Simulation summary

HSE06 run on GaAl3Sb3As (Pmm2), +1.5% biaxial strain in the (100) plane finished: lowest optical phonon at the zone centre (negative if imaginary) = 66.21 cm⁻¹
LDA run on NbSnS2Se2 (P-6m2, hexagonal) finished: lowest optical phonon at the zone centre (negative if imaginary) = 38.51 cm⁻¹
HSE06 run on AgIn(SeO4)2 (C2/m, monoclinic) finished: theoretical band gap = 2.81 eV
r2SCAN+rVV10 with HSE06 band edges run on rhombohedral Sb2Te2Se(0001) covered by tetragonal ZrO2(101) finished: valence offset (film less substrate) = -3.40 eV, conduction offset (film less substrate) = 2.08 eV
r2SCAN+rVV10 run on HfTa4W5 (P4/mmm) finished: density of states within about 0.2 eV of the Fermi level = 0.887 states/eV per atom
r2SCAN+rVV10 run on AgPdTe4 (P2/m, monoclinic) finished: bulk modulus = 58 GPa
r2SCAN run on AgSb (P-1, triclinic) finished: interband ε2 (0.5 eV) = 20, interband ε2 (0.75 eV) = 22, interband ε2 (1 eV) = 21, interband ε2 (1.25 eV) = 22, interband ε2 (1.5 eV) = 22, interband ε2 (2 eV) = 23
r2SCAN+rVV10 shifted to the HSE06 gap run on Pu2NBr3 (C2/m, monoclinic) finished: refractive index at long wavelengths = 2.39, electronic permittivity = 5.74, refractive index at 589 nm = 2.15, birefringence at long wavelengths = 0.224, birefringence at 589 nm = 0.352, onset of direct absorption at 1 per μm = 1.80 eV
LDA run on PbCd2SSe2 (P3m1) finished: lowest optical phonon at the zone centre (negative if imaginary) = 55.99 cm⁻¹
r2SCAN run on ZrNbTc2 (P4/mmm) finished: unscreened plasma energy of free electrons = 6.69 eV, least unscreened plasma energy over polarisations = 6.54 eV, lowest plasmon = 11.68 eV, sunlight absorbed by an opaque piece = 40 %, daylight through a 10 nm film = 12 %, width of hyperbolic range = 0.00 eV
r2SCAN run on Ho2RhGe2 (C2/m, monoclinic) finished: resistivity times mean free path along worst axis = 35.2 ×10⁻¹⁶ Ω m²
r2SCAN run on B33 HfNi finished: phonon energy below which half of the resistivity at 77 K lies = 10 meV